Calculated properties

| Crystal | Symmetry | System | Theory | Remark | Result | measured |
|---|---|---|---|---|---|---|
| ScCrO2(OH)2 | Cc, #9 | - | r²SCAN | the magnetic order is undecided | largest atom-resolved magnetic moment 2.41 μB; μ0M 0.51 T; energy advantage of parallel spin alignment over the best alternative arrangement 0.0 meV per magnetic atom | - |
| Ti3Ga4 | I4/mmm, #139 | - | r²SCAN | - | crystallographic density Dx 6.27 g/cm^3; energy relative to the most stable decomposition products 51 meV/atom; cohesive energy Ec 4.09 eV/atom; density of states at the Fermi level 0.69 per eV per atom | - |
| cadmium(II) telluride | - | biaxially strained by +1.2% in the (001) plane | GW (G0W0 from PBE) | - | calculated minimum direct band gap 1.333 eV | unstrained CdTe (F-43m): band gap = 1.4 eV (298 K, direct) |
| ordered AlP0.75As0.25 | P-4m2, #115 | - | DFT-LDA | - | mean electronic dielectric constant ε∞ 8.712; orientationally averaged refractive index in the long-wavelength limit 2.952 | - |
| Li2PtTe | F-43m, #216 | - | r²SCAN+rVV10 | - | net magnetic moment μ 0.00 μB/atom | - |
| cubic perovskite barium lithium fluoride | - | - | r²SCAN, quasi-harmonic to first order | - | αV/3 at 300 K (r2SCAN) 27.6 ppm/K; mode-averaged Grüneisen parameter at 300 K calculated with the r²SCAN functional 2.21; constant-volume thermal pressure coefficient at 300 K from the r2SCAN functional 6.28 MPa/K | - |
| PdCuSn2 | P-3m1, #164 | - | GGA-PBEsol | without LO-TO splitting | highest-frequency Γ mode without LO–TO splitting 223 cm⁻¹ | - |
| ThHfN2 | R-3m | - | r²SCAN | - | smallest eigenvalue of the plasma frequency tensor 4.17 eV; solar absorptivity of a planar surface 32 %; Q_LSP (−ε′/ε″) at 633 nm 1.77; reflectance at 633 nm 78 %; difference in reflectivity between polarization directions at a wavelength of 633 nm 5 points; principal plasma energy ratio ħω_p,mid/ħω_p,max 1 | - |
| CsSrH3 | Pm-3m, #221 | element: H, temperature: 600, vacancies: 2 | PET-MAD corrected by r²SCAN, by classical dynamics | an upper limit | log10 of the H tracer diffusion coefficient (or its upper bound) at 600 K with 2% H vacancies, from MD with a DFT-corrected potential -6.81 cm²/s; log σ_ion (or upper bound) for H at T = 600 K and 2% H-site vacancy concentration -1.80 log₁₀ of S/cm | - |
| Ni3N | R-3c | - | r²SCAN | - | crystallographic density Dx 8.16 g/cm^3; energy relative to the most stable decomposition products 43 meV/atom; cohesive energy Ec 4.65 eV/atom; density of states at the Fermi level 0.44 per eV per atom | Ni3N (P6322): density = 7.916 g/cm³ (X-ray density) |
| cubic zinc monosulfide | - | biaxially strained by +1.5% in the (001) plane | HSE | - | calculated minimum direct band gap 3.361 eV | unstrained ZnS (zinc blende, F-43m): band gap = 3.68 eV (direct, bulk) |
| ordered AlAs0.4Sb0.6 | I-4m2, #119 | (001) in-plane biaxial strain of +1.5%, no out-of-plane cell relaxation | SevenNet-l3i5 (machine-learned potential) | without LO-TO splitting | highest-frequency Γ mode without LO–TO splitting 316 cm⁻¹ | - |
| AgSiF6 | P-1, #2 | two-dimensional (2D) nanosheet, 2-layer slab | vdW-DF-cx | - | cleaving energy 0.65 J m⁻² | - |
| Ca4MgSi2N6 | Fddd | - | r²SCAN | - | average volume per atom 13.5 Å³/atom | - |
| ordered Cd0.5Zn0.5S | P-4m2, #115 | - | PET-MAD-S 1.6+D3(BJ) (machine-learned potential) | - | Tr(κL)/3 at 300 K 13.35 W/(m K); phonon thermal conductivity perpendicular to the c-axis at 300 K 14.30 W/(m K); c-axis lattice thermal conductivity at 300 K 11.44 W/(m K); mean phonon thermal conductivity κph at 300 K, excluding phonon-isotope scattering 14.26 W/(m K) | - |
| Sr2PdO3 | Immm, #71 | - | SevenNet-l3i5 (machine-learned potential) | - | formation enthalpy -2.05 eV/atom | - |